Task: estimate the r2SCAN result for the C 1s photoelectron line of orthorhombic W₂C (reference: graphite, in space group 194).
Answer: binding energy from the Fermi level 283.66 eV, binding energy shift -0.74 eV, initial state part of the shift 0.33 eV and screening part of the shift -1.06 eV

Task: estimate the r2SCAN result for the Co 2p core level of C15 TaCo2 in Fd-3m (reference: CoTe2, in space group 164).
Answer: binding energy from the Fermi level 778.60 eV, binding energy shift 0.54 eV, initial state part of the shift 0.94 eV and screening part of the shift -0.40 eV

Q: What does r2SCAN give for the Sb 3d photoelectron line of Ba₆SbSe₄ in Cmcm, No. 63 (reference: antimony, in space group 166)?
A: The binding energy from the Fermi level is 527.08 eV, the binding energy shift is -1.12 eV, the initial state part of the shift is -1.51 eV and the screening part of the shift is 0.40 eV.

Task: estimate the r2SCAN result for the Sr 3d photoelectron line of Zn₁₇Sr₂ in R3̄m, No. 166 (reference: strontium, in space group 225).
Answer: binding energy from the Fermi level 132.37 eV, binding energy shift -1.83 eV, initial state part of the shift -1.92 eV and screening part of the shift 0.10 eV